Computed values

| Crystal | Symmetry | Theory | Average nearest-neighbor distance around Ag (CN = 4) [Å] |
|---|---|---|---|
| CuAgGa4As2S4 | C222 | HSE06 | 2.528 |